Nb2CoSi2 (Immm)
functional: r2SCAN
cell volume V (Z = 2): 140.4 Å³

hafnium oxide (R$\bar{3}$)
functional: r2SCAN
cell volume V (hexagonal axes, Z = 18): 1111 Å³

LaNi3 (R-3m)
functional: PBE
cell volume V (hexagonal axes, Z = 9): 556.2 Å³

SrZn$_2$As$_2$ (P$\bar{3}$m1)
functional: PET-OMAD-S (machine-learned potential)
cell volume V: 109.1 Å³
number of atoms in the cell: 5